Calculated properties

Formula	Symmetry	Theory	Result
dysprosium rhenium oxide (Dy3ReO7)	C2221	r2SCAN	largest local spin moment inside an atomic sphere, neglecting 4f moments 0.83 Bohr magnetons; splitting between spin-up and spin-down bands averaged over the top 1 eV of filled states 0.013 eV; avg. spin splitting (CBM to CBM + 1 eV) 0.004 eV; stabilization energy of the best altermagnetic state over the best competing magnetic state 1.8 meV per magnetic atom
intermetallic Tb4Mg3Co2	P2/m	r2SCAN	largest local spin moment inside an atomic sphere, neglecting 4f moments 1.23 Bohr magnetons
intermetallic TmCoSn	Pnma	r2SCAN	largest local spin moment inside an atomic sphere, neglecting 4f moments 1.54 Bohr magnetons; splitting between spin-up and spin-down bands averaged over the top 1 eV of filled states 0.043 eV; avg. spin splitting (CBM to CBM + 1 eV) 0.061 eV; stabilization energy of the best altermagnetic state over the best competing magnetic state 5.9 meV per magnetic atom